compound  symmetry  functional  result
potassium hexafluoroosmate(V)  R-3  SevenNet-l3i5 (machine-learned potential)  volume of the unit cell (hexagonal axes) 381.3 Å³; number of atoms in the cell 24
Y2MnPt4Ga3  P-4m2  r2SCAN meta-GGA  volume of the unit cell (10 atoms) 183.0 Å³
CeCo2MgP2  P-3m1  r2SCAN meta-GGA  volume of the unit cell 88.78 Å³; number of formula units Z 1
As3GaIn2  I-4m2  MACE-MPA-0 (machine-learned potential)  volume of the unit cell (Z = 2) 333.2 Å³
Al8Cr4Er  I4/mmm  r2SCAN meta-GGA  volume of the unit cell 418.3 Å³; number of atoms in the cell 26
perovskite SrTaNO2  I4/mcm  DFT (PBEsol)  volume of the unit cell (20 atoms) 256.7 Å³
CaLi2  Fd-3m  r2SCAN meta-GGA  volume of the unit cell 683.5 Å³; number of atoms in the cell 24
Sr4Mg4SnSb3  Pm  r2SCAN meta-GGA  volume of the unit cell (12 atoms) 359.1 Å³